First-principles data

crystal, space group, theory, result, measured
hexagonal strontia (SrO), No. 194, PET-OMAD-S (machine-learned potential), lowest optical phonon frequency at Γ (imaginary shown as negative) 121.5 1/cm; directionally averaged linear coefficient of thermal expansion (CTE) at 300 K 9.134 10⁻⁶/K; basal-plane linear expansion coefficient α⊥ at 300 K 7.124 10⁻⁶/K; linear thermal expansion coefficient parallel to the c axis at 300 K 13.15 10⁻⁶/K; Grüneisen coefficient at a temperature of 300 K 1.086; isobaric heat capacity Cp at T = 300 K 44.82 J/(mol K), "SrO (Fm-3m): linear thermal expansion coefficient 13.7 10⁻⁶/K, heat capacity 45 J/(mol K) (298 K); SrO (NaCl type, Fm-3m): linear thermal expansion coefficient 13.7 10⁻⁶/K (273 to 573 K); SrO (rock salt, Fm-3m): linear thermal expansion coefficient 14.2 10⁻⁶/K, Grüneisen parameter 1.733 (296 K, thermodynamic, from expansion, bulk modulus and heat capacity)"
orthorhombic BePbPAs, No. 24, PET-OMAD-S (machine-learned potential), lowest optical phonon frequency at Γ (imaginary shown as negative) 68.63 1/cm; directionally averaged linear coefficient of thermal expansion (CTE) at 300 K 7.259 10⁻⁶/K; Grüneisen coefficient at a temperature of 300 K 0.827; isobaric heat capacity Cp at T = 300 K 86.48 J/(mol K); S(298.15 K) 119.08 J/(mol K), -